NaGeSb in P6<sub>3</sub>mc, hexagonal; r2SCAN+SOC; unit cell volume: 167.1 Å³; number of formula units Z: 2; volume per atom: 27.86 Å³
HfFeCd<sub>4</sub> in F-43m, cubic; SevenNet-l3i5 (machine-learned potential) (remark: not the ground state); unit cell volume (Z = 4): 483.1 Å³; volume per atom: 20.13 Å³
SrIn<sub>2</sub>P<sub>2</sub> in P6<sub>3</sub>/mmc, hexagonal; r2SCAN meta-GGA; volume of the conventional unit cell: 264.0 Å³; number of atoms in the cell: 10; volume per atom: 26.40 Å³
Ni3RuAl4 in Im-3m; r2SCAN meta-GGA; volume of the conventional unit cell (16 atoms): 194.6 Å³
Ti<sub>4</sub>Ru<sub>5</sub>Sn in P4/mmm, tetragonal; r2SCAN meta-GGA; volume of the conventional unit cell (10 atoms): 148.0 Å³
magnesium carbodiimide (MgCN<sub>2</sub>) in I-42d, tetragonal; r2SCAN meta-GGA; unit cell volume: 121.9 Å³; number of atoms in the cell: 16
Hf15Ru in Pm-3m; PET-OMat-S (machine-learned potential); volume of the conventional unit cell (16 atoms): 348.4 Å³
HgZn<sub>4</sub>S<sub>4</sub>Se in R3m, rhombohedral; MACE-MPA-0 (machine-learned potential); volume of the unit cell (hexagonal axes, 30 atoms): 665.8 Å³
ScSb<sub>3</sub>Se<sub>4</sub>TeS in Pm, monoclinic; MACE-MPA-0+D3(BJ) (machine-learned potential); conventional cell volume (10 atoms): 259.7 Å³
PdRhSe<sub>4</sub> in P2/m, monoclinic; r2SCAN+rVV10; unit cell volume: 118.0 Å³; number of formula units Z: 1
PbCdOCl2 in P21/c; MACE-MPA-0 (machine-learned potential); volume of the conventional unit cell (20 atoms): 485.3 Å³
Zn<sub>3</sub>CdS<sub>4</sub> in P-43m, cubic; DFT (PBEsol); unit cell volume: 164.3 Å³; number of formula units Z: 1